Calculated properties

r²SCAN run on SrGa3Al (I4mm) finished: G-modulus = 27.3 GPa, Young's modulus (Y) = 70.6 GPa, Poisson coefficient = 0.30, mass per unit volume = 5.05 g/cm³, bulk modulus of elasticity = 57.2 GPa, elastic anisotropy index Aᵁ = 0.35
r²SCAN+U run on ZnNiFeF6 (P42nm) finished: bulk-to-shear modulus ratio = 3.09, longitudinal acoustic velocity = 6.03 km/s, transverse wave speed c_T = 2.87 km/s, Debye velocity = 3.23 km/s, Θ_D = 424 K, κ_ph,min = 1.3 W/(m·K)
r²SCAN run on Pt5Cu4Al (P4/mmm) finished: electric field gradient (EFG) V_zz at aluminum nuclei = 0.03 ×10²¹ V/m²
r²SCAN run on CaYSn2 (Pmc2_1) finished: bare plasma frequency ω_pl = 3.11 eV, rms Fermi velocity ⟨v_F²⟩^(1/2) = 4.02 ×10⁵ m/s, ρ·λ = 22.0 ×10⁻¹⁶ Ω m², smallest principal plasma frequency = 2.11 eV, largest intraband plasma frequency = 4.44 eV, resistivity–mean free path product along the best axis = 11.3 ×10⁻¹⁶ Ω m²
diffusion Monte Carlo on cohesion (with LDA's fixed nodes, against r²SCAN) run on SrCaO2 (P4/mmm) finished: diffusion Monte Carlo correction to the cohesive energy = -0.13 eV/atom
HSE run on GdAsO4 (I41/a) finished: theoretical energy band gap = 6.09 eV
HSE run on CaAu2InS4 (I-42m) finished: V/N = 21.9 Å³ per atom
HSE run on KNa2YCl6 (R3), (0001)-plane biaxial strain: -1.5% finished: V/N = 28.4 Å³ per atom
r²SCAN run on MnCoP (Pnma) finished: G-modulus = 114 GPa, Young's modulus (Y) = 281 GPa
TM run on In2Al3P2As3 (C2), (100) surface plane, 18.2 Å slab (remark: doubtful: it includes the strain energy of another functional's geometry) finished: specific surface energy = 1.08 J/m2
r²SCAN run on CsLi2BiBr6 (R-3), (10-10)-plane biaxial strain: +1% finished: wavenumber of the lowest-lying optical phonon at the Brillouin zone centre (negative if imaginary) = 29.26 cm-1, ε_∞ (isotropic average) = 2.998, long-wavelength refractive index n_∞ averaged over polarisation directions = 1.732
r²SCAN run on Ru2Rh4Pt3 (C2/m) finished: formation energy = -0.03 eV/atom
LDA run on cobalt disilicide (CoSi2) (I4/mcm), P = 4.5 GPa finished: electronic DOS in a window of about ±0.2 eV centered on the Fermi energy = 0.334 states/eV per atom
r²SCAN run on tetragonal inverse spinel zinc orthogermanate finished: bulk-to-shear modulus ratio = 2.41, longitudinal acoustic velocity = 6.90 km/s, transverse wave speed c_T = 3.57 km/s, Debye velocity = 4.00 km/s, Θ_D = 545 K, κ_ph,min = 1.6 W/(m·K)
r²SCAN run on Ce8C3O4N (R-3m) finished: V/N = 16.8 Å³ per atom
r²SCAN run on Y3ONSe2 (C2/m) finished: m_h at 14° to [100] = 0.79 m0, hole mass along the b-axis = 1.1 m0, hole effective mass at 14° from the normal to the ab plane = 3.5 m0
r²SCAN run on KLi2As (Pmmn) finished: m_h* along a = 0.24 m0, hole mass along the b-axis = 0.97 m0, hole eff. mass (c direction) = 22 m0
GGA-PBEsol run on NbTa2Mo3 (Cmm2) finished: V/N = 16.4 Å³ per atom
r²SCAN run on Nd3WO6(BO3) (P6_3), 300 K finished: phonon thermal conductivity = 2.7 W/(m·K), lattice thermal conductivity without isotope scattering = 2.8 W/(m·K), lattice thermal conductivity of a polycrystal with 100 nm grains = 2.0 W/(m·K), phononic thermal diffusivity = 1.2 mm²/s, isochoric volumetric heat capacity = 2.34 MJ/(m³ K), specific-heat-weighted anharmonic phonon linewidth in percent of frequency = 2.4
r²SCAN run on Zr2NiAs2 (P6_3/mmc) finished: a-axis resistivity at 300 K = 40 μΩ cm, ρ_c(300 K) = 44 μΩ cm
PET-OMat-S+D3(BJ) (machine-learned potential) run on α-As2Te3 (C2/m), +3% shear strain between [001] and [010] finished: strain energy per atom = 3.034 meV atom⁻¹, τ_shear = 1.174 GPa
r²SCAN run on matlockite-type terbium oxide chloride finished: electron effective mass = 0.51 m0
r²SCAN run on TmRuSi (Pnma) finished: average on-site IFC (Tm) = 127 N/m, average on-site IFC (Ru) = 161 N/m, average on-site IFC (Si) = 156 N/m
GGA-PBEsol run on Cs4Cu3Ag (Pmm2), (001)-plane biaxial strain: -1% finished: wavenumber of the lowest-lying optical phonon at the Brillouin zone centre (negative if imaginary) = 17.35 cm-1